r²SCAN run on CuMnCrO4 [Imma], (001) surface, ending in 2 O over 2 Cr, from the bulk band edges finished: surface ionization energy = 4.8 eV
r2SCAN+rVV10 run on orthorhombic BaSrMnSe3(101) slab [Pnma], Sr-terminated, with 2 Se and BaSe beneath, from the bulk band edges finished: surface ionization energy = 3.5 eV
r²SCAN run on CsFeMoO5 [Pna21], (100) surface finished: surface ionization energy = 5.8 eV
HSE run on Ca2P2S6 [P21/c], (100) surface, ending in S over S and Ca, from the bulk band edges finished: surface ionization energy = 6.7 eV
HSE run on trigonal Y2O2(CN2) [P-3m1], (0001)-oriented surface, O-terminated, with Y beneath, from the bulk band edges finished: surface ionization energy = 6.8 eV
r²SCAN run on CaCu3O4 [Pm-3n], (111) surface, ending in Ca over Cu3O4, from the bulk band edges finished: surface ionization energy = 3.5 eV
HSE run on MgCd3Te4 [Amm2], (001) surface, ending in half a plane of Cd over 2 Te, from the bulk band edges finished: surface ionization energy = 5.7 eV
HSE run on Na2UF6 [P-3], (10-10) surface, ending in half a plane of Na over 2 F, from the bulk band edges finished: surface ionization energy = 6.0 eV
HSE run on α-cristobalite SiO2(001) slab, O-terminated, with Si beneath, from the bulk band edges finished: surface ionization energy = 11.1 eV; vs experimental value: SiO2 (amorphous): surface ionisation energy = 9.4 eV
r²SCAN run on trigonal Lu2O2Te(01-11) slab [P-3m1] finished: surface ionization energy = 4.0 eV
BEEF-vdW run on rhombohedral Ca2NH(11-20) slab [R-3m], 3.5 Å film finished: surface ionization energy = 3.0 eV
r2SCAN+rVV10 run on tetragonal Ba3SrS4(001) slab [P4/mmm], BaS-terminated, with BaS and SrS beneath, from the bulk band edges finished: surface ionization energy = 4.6 eV
r²SCAN run on trigonal Mg4CdTe5(11-20) slab [P3m1] finished: surface ionization energy = 5.9 eV
r²SCAN run on monoclinic Sr2LuTaN4(10-1) slab [P2/c] finished: surface ionization energy = 3.0 eV
r²SCAN run on monoclinic LaScP2O2N4(110) slab [C2/c] finished: surface ionization energy = 5.6 eV
r²SCAN run on MgAlON [Pca21], (110) surface, ending in O over Mg, from the bulk band edges finished: surface ionization energy = 4.8 eV
HSE run on orthorhombic Cs2RbI3(100) slab [Immm], 10.6 Å film finished: surface ionization energy = 5.8 eV
GGA-PBEsol run on Cd5SSe4 [I-4], (100) surface, 9.5 Å film finished: surface ionization energy = 5.6 eV
HSE run on hexagonal K6Na3AlSb4(0001) slab [P63/mmc], terminated by a half layer of Sb, with 3 K beneath, from the bulk band edges finished: surface ionization energy = 2.9 eV
HSE run on tetragonal KNaGdNbO5(100) slab [P4/nmm], terminated by 2 O, with KNaGdNbO beneath, from the bulk band edges finished: surface ionization energy = 4.7 eV